Computed values

Task: estimate the DFT (r2SCAN) result for Sc6Sn5 (space group Ibam).
Answer: states at the Fermi level per eV per atom of its element (Sc 3d) 0.86, states at the Fermi level per eV per atom of its element (Sn 5s) 0.018 and states at the Fermi level per eV per atom of its element (Sn 5p) 0.32

Task: estimate the DFT (r2SCAN) result for La2Fe2Ni15 (space group R-3m).
Answer: states at the Fermi level per eV per atom of its element (La 5d) 0.35, states at the Fermi level per eV per atom of its element (La 4f) 0.058, states at the Fermi level per eV per atom of its element (Fe 3d) 0.65 and states at the Fermi level per eV per atom of its element (Ni 3d) 0.83

Task: estimate the DFT (r2SCAN) result for Sr2Ir3PtGe4 (space group P-4m2).
Answer: states at the Fermi level per eV per atom of its element (Sr 4d) 0.48, states at the Fermi level per eV per atom of its element (Ir 5d) 0.63, states at the Fermi level per eV per atom of its element (Pt 5d) 0.34, states at the Fermi level per eV per atom of its element (Ge 4s) 0.042 and states at the Fermi level per eV per atom of its element (Ge 4p) 0.47

Q: What does DFT (r2SCAN) give for Pd4Ag2Au3 (space group C2/m)?
A: The states at the Fermi level per eV per atom of its element (Pd 4d) is 0.54, the states at the Fermi level per eV per atom of its element (Ag 4d) is 0.047 and the states at the Fermi level per eV per atom of its element (Au 5d) is 0.13.

Task: estimate the r2SCAN+rVV10 result for In4SnTe5 (space group I4/mmm).
Answer: states at the Fermi level per eV per atom of its element (In 5s) 0.40, states at the Fermi level per eV per atom of its element (In 5p) 0.18, states at the Fermi level per eV per atom of its element (Sn 5s) 0.071, states at the Fermi level per eV per atom of its element (Sn 5p) 0.27, states at the Fermi level per eV per atom of its element (Te 5s) 0.023 and states at the Fermi level per eV per atom of its element (Te 5p) 0.41

Task: estimate the DFT (r2SCAN) result for Tl3WO7 (space group Cmcm).
Answer: states at the Fermi level per eV per atom of its element (Tl 6s) 0.12, states at the Fermi level per eV per atom of its element (Tl 6p) 0.022, states at the Fermi level per eV per atom of its element (W 5d) 0.088 and states at the Fermi level per eV per atom of its element (O 2p) 0.053

Q: What does DFT (r2SCAN) give for IrTe2 (space group Pa-3)?
A: The states at the Fermi level per eV per atom of its element (Ir 5d) is 0.96, the states at the Fermi level per eV per atom of its element (Te 5s) is 0.10 and the states at the Fermi level per eV per atom of its element (Te 5p) is 0.53.

Task: estimate the r2SCAN+rVV10 result for CaLaRh (space group P3m1).
Answer: states at the Fermi level per eV per atom of its element (Ca 3d) 0.19, states at the Fermi level per eV per atom of its element (La 5d) 0.37, states at the Fermi level per eV per atom of its element (La 4f) 0.027 and states at the Fermi level per eV per atom of its element (Rh 4d) 0.069

Q: What does DFT (r2SCAN) give for Co5Sn7 (space group I4mm)?
A: The states at the Fermi level per eV per atom of its element (Co 3d) is 0.65, the states at the Fermi level per eV per atom of its element (Sn 5s) is 0.038 and the states at the Fermi level per eV per atom of its element (Sn 5p) is 0.15.

Q: What does DFT (r2SCAN) give for YZn2In (space group Pmma)?
A: The states at the Fermi level per eV per atom of its element (Y 4d) is 0.65, the states at the Fermi level per eV per atom of its element (Zn 3d) is 0.009, the states at the Fermi level per eV per atom of its element (In 5s) is 0.086 and the states at the Fermi level per eV per atom of its element (In 5p) is 0.26.

Q: What does DFT (r2SCAN) give for Co2Ga9 (space group P21/c)?
A: The states at the Fermi level per eV per atom of its element (Co 3d) is 0.41, the states at the Fermi level per eV per atom of its element (Ga 4s) is 0.044 and the states at the Fermi level per eV per atom of its element (Ga 4p) is 0.14.

Task: estimate the DFT (r2SCAN) result for CdPd2PtO6 (space group Cmmm).
Answer: states at the Fermi level per eV per atom of its element (Cd 4d) 0.004, states at the Fermi level per eV per atom of its element (Pd 4d) 0.16, states at the Fermi level per eV per atom of its element (Pt 5d) 0.37 and states at the Fermi level per eV per atom of its element (O 2p) 0.060

Task: estimate the r2SCAN+rVV10 result for BaY4Te6 (space group Cmcm).
Answer: states at the Fermi level per eV per atom of its element (Ba 5d) 0.10, states at the Fermi level per eV per atom of its element (Y 4d) 0.79, states at the Fermi level per eV per atom of its element (Te 5s) 0.004 and states at the Fermi level per eV per atom of its element (Te 5p) 0.072

Q: What does r2SCAN+rVV10 give for Y5As4Te (space group Immm)?
A: The states at the Fermi level per eV per atom of its element (Y 4d) is 0.31, the states at the Fermi level per eV per atom of its element (As 4s) is 0.001, the states at the Fermi level per eV per atom of its element (As 4p) is 0.054, the states at the Fermi level per eV per atom of its element (Te 5s) is 0.001 and the states at the Fermi level per eV per atom of its element (Te 5p) is 0.041.

Q: What does DFT (r2SCAN) give for Ca2ZnGa3 (space group Fmmm)?
A: The states at the Fermi level per eV per atom of its element (Ca 3d) is 0.33, the states at the Fermi level per eV per atom of its element (Zn 3d) is 0.008, the states at the Fermi level per eV per atom of its element (Ga 4s) is 0.012 and the states at the Fermi level per eV per atom of its element (Ga 4p) is 0.36.

Task: estimate the r2SCAN+rVV10 result for LaMo6Te8 (space group R-3).
Answer: states at the Fermi level per eV per atom of its element (La 5d) 0.30, states at the Fermi level per eV per atom of its element (La 4f) 0.13, states at the Fermi level per eV per atom of its element (Mo 4d) 0.86, states at the Fermi level per eV per atom of its element (Te 5s) 0.014 and states at the Fermi level per eV per atom of its element (Te 5p) 0.43

Q: What does DFT (r2SCAN) give for V6W5Mn (space group Immm)?
A: The states at the Fermi level per eV per atom of its element (V 3d) is 0.56, the states at the Fermi level per eV per atom of its element (W 5d) is 0.36 and the states at the Fermi level per eV per atom of its element (Mn 3d) is 0.59.

Task: estimate the DFT (r2SCAN) result for Ba3Pd4In2 (space group C2/m).
Answer: states at the Fermi level per eV per atom of its element (Ba 5d) 0.47, states at the Fermi level per eV per atom of its element (Pd 4d) 0.17, states at the Fermi level per eV per atom of its element (In 5s) 0.051 and states at the Fermi level per eV per atom of its element (In 5p) 0.67

Q: What does DFT (r2SCAN) give for Sc2CoRhGa4 (space group Amm2)?
A: The states at the Fermi level per eV per atom of its element (Sc 3d) is 0.72, the states at the Fermi level per eV per atom of its element (Co 3d) is 1.04, the states at the Fermi level per eV per atom of its element (Rh 4d) is 0.39, the states at the Fermi level per eV per atom of its element (Ga 4s) is 0.034 and the states at the Fermi level per eV per atom of its element (Ga 4p) is 0.31.

Q: What does DFT (r2SCAN) give for YAl2Ge (space group P4/mmm)?
A: The states at the Fermi level per eV per atom of its element (Y 4d) is 0.37, the states at the Fermi level per eV per atom of its element (Al 3p) is 0.25, the states at the Fermi level per eV per atom of its element (Ge 4s) is 0.077 and the states at the Fermi level per eV per atom of its element (Ge 4p) is 0.22.

Task: estimate the DFT (r2SCAN) result for HfZr8Co2 (space group P-1).
Answer: states at the Fermi level per eV per atom of its element (Hf 5d) 0.90, states at the Fermi level per eV per atom of its element (Zr 4d) 0.83 and states at the Fermi level per eV per atom of its element (Co 3d) 0.59

Q: What does DFT (r2SCAN) give for Mg3Ir (space group P63cm)?
A: The states at the Fermi level per eV per atom of its element (Ir 5d) is 0.31.

Task: estimate the DFT (r2SCAN) result for FePd3Pt2 (space group Cmmm).
Answer: states at the Fermi level per eV per atom of its element (Fe 3d) 0.41, states at the Fermi level per eV per atom of its element (Pd 4d) 0.64 and states at the Fermi level per eV per atom of its element (Pt 5d) 0.69

Task: estimate the DFT (r2SCAN) result for Y3Zr3CuTe2 (space group P-62m).
Answer: states at the Fermi level per eV per atom of its element (Y 4d) 0.79, states at the Fermi level per eV per atom of its element (Zr 4d) 1.16, states at the Fermi level per eV per atom of its element (Cu 3d) 0.30, states at the Fermi level per eV per atom of its element (Te 5s) 0.006 and states at the Fermi level per eV per atom of its element (Te 5p) 0.047

Q: What does DFT (r2SCAN) give for Ca2CoSn2 (space group C2/m)?
A: The states at the Fermi level per eV per atom of its element (Ca 3d) is 0.28, the states at the Fermi level per eV per atom of its element (Co 3d) is 0.73, the states at the Fermi level per eV per atom of its element (Sn 5s) is 0.019 and the states at the Fermi level per eV per atom of its element (Sn 5p) is 0.39.

Q: What does DFT (r2SCAN) give for Zr2SnSiTe2 (space group P-4m2)?
A: The states at the Fermi level per eV per atom of its element (Zr 4d) is 0.31, the states at the Fermi level per eV per atom of its element (Sn 5s) is 0.011, the states at the Fermi level per eV per atom of its element (Sn 5p) is 0.060, the states at the Fermi level per eV per atom of its element (Si 3p) is 0.057, the states at the Fermi level per eV per atom of its element (Te 5s) is 0.003 and the states at the Fermi level per eV per atom of its element (Te 5p) is 0.045.

Q: What does r2SCAN+rVV10 give for AuScSnTe3 (space group Cmcm)?
A: The states at the Fermi level per eV per atom of its element (Au 5d) is 0.053, the states at the Fermi level per eV per atom of its element (Sc 3d) is 0.065, the states at the Fermi level per eV per atom of its element (Sn 5s) is 0.009, the states at the Fermi level per eV per atom of its element (Sn 5p) is 0.12, the states at the Fermi level per eV per atom of its element (Te 5s) is 0.001 and the states at the Fermi level per eV per atom of its element (Te 5p) is 0.11.

Q: What does DFT (r2SCAN) give for CoIrPt14 (space group Amm2)?
A: The states at the Fermi level per eV per atom of its element (Co 3d) is 1.12, the states at the Fermi level per eV per atom of its element (Ir 5d) is 1.77 and the states at the Fermi level per eV per atom of its element (Pt 5d) is 1.31.

Q: What does r2SCAN+rVV10 give for AsTeSe3 (space group P21/m)?
A: The states at the Fermi level per eV per atom of its element (As 4s) is 0.019, the states at the Fermi level per eV per atom of its element (As 4p) is 0.090, the states at the Fermi level per eV per atom of its element (Te 5s) is 0.005, the states at the Fermi level per eV per atom of its element (Te 5p) is 0.38 and the states at the Fermi level per eV per atom of its element (Se 4p) is 0.16.

Task: estimate the DFT (r2SCAN) result for BaSrNb2O6 (space group P4/mmm).
Answer: states at the Fermi level per eV per atom of its element (Ba 5d) 0.052, states at the Fermi level per eV per atom of its element (Sr 4d) 0.043, states at the Fermi level per eV per atom of its element (Nb 4d) 0.99 and states at the Fermi level per eV per atom of its element (O 2p) 0.055

Task: estimate the DFT (r2SCAN) result for Cu3Au2Zn6 (space group Imm2).
Answer: states at the Fermi level per eV per atom of its element (Cu 3d) 0.071, states at the Fermi level per eV per atom of its element (Au 5d) 0.061 and states at the Fermi level per eV per atom of its element (Zn 3d) 0.005

Task: estimate the DFT (r2SCAN) result for LaMg2Ni2 (space group C2/m).
Answer: states at the Fermi level per eV per atom of its element (La 5d) 0.78, states at the Fermi level per eV per atom of its element (La 4f) 0.085 and states at the Fermi level per eV per atom of its element (Ni 3d) 0.51